Simulation summary

triclinic Ra<sub>2</sub>Po<sub>3</sub> in P-1 | r2SCAN+rVV10 | ΔE(VB1–VB2) 0.23 eV
BaSr4Te5 in I4/mmm | r2SCAN+rVV10 | ΔE(VB1–VB2) 0.00 eV
monoclinic C<sub>18</sub>H<sub>16</sub>N<sub>2</sub>S<sub>3</sub> in C2/c | r2SCAN+rVV10 | ΔE(VB1–VB2) 0.00 eV
rhombohedral calcium bismuth tin oxide (CaBi<sub>2</sub>SnO<sub>6</sub>) in R3 | DFT (r2SCAN) | ΔE(VB1–VB2) 0.18 eV
PbO2 in I41/amd | DFT (r2SCAN) | ΔE(VB1–VB2) 0.00 eV
calcite-type AlBO<sub>3</sub> | DFT (r2SCAN) | ΔE(VB1–VB2) 0.00 eV
orthorhombic lead mercury fluoride (Pb<sub>2</sub>HgF<sub>6</sub>) in Immm | DFT (r2SCAN) | ΔE(VB1–VB2) 0.00 eV
rhombohedral ScAl(BO<sub>3</sub>)<sub>2</sub> in R-3 | DFT (r2SCAN) | ΔE(VB1–VB2) 0.00 eV
tetragonal rubidium praseodymium selenide (RbPrSe<sub>4</sub>) in P4/nbm | r2SCAN+rVV10 | ΔE(VB1–VB2) 0.66 eV
monoclinic rubidium lithium cadmium sulfide (RbLiCdS<sub>2</sub>) in C2/m | r2SCAN+rVV10 | ΔE(VB1–VB2) 0.00 eV
orthorhombic TlMoO<sub>2</sub>(PO<sub>4</sub>) in Fddd | DFT (r2SCAN) | ΔE(VB1–VB2) 0.00 eV
triclinic C<sub>15</sub>H<sub>6</sub>BrNO<sub>3</sub> in P-1 | r2SCAN+rVV10 | ΔE(VB1–VB2) 0.02 eV
trigonal CaMg<sub>2</sub>SbAs in P3m1 | r2SCAN+rVV10 | ΔE(VB1–VB2) 0.00 eV
triclinic C<sub>6</sub>H<sub>8</sub>FeN<sub>4</sub>O<sub>3</sub> in P-1 | r2SCAN+rVV10 | ΔE(VB1–VB2) 0.01 eV
rhombohedral cesium strontium chloride (Cs<sub>4</sub>SrCl<sub>6</sub>) in R-3c | r2SCAN+rVV10 | ΔE(VB1–VB2) 0.00 eV
monoclinic lithium promethium dysprosium sulfide (Li<sub>3</sub>Pm<sub>2</sub>DyS<sub>6</sub>) in C2/m | DFT (r2SCAN) | ΔE(VB1–VB2) 0.12 eV